Calculated properties

| Formula | Symmetry | Functional | Mean on site force constant (Cu) [N/m] | Mean on site force constant (Au) [N/m] | Mean on site force constant (F) [N/m] |
|---|---|---|---|---|---|
| CuAuF5 | C2/c, no. 15 | r2SCAN+rVV10 | 229 | 535 | 150 |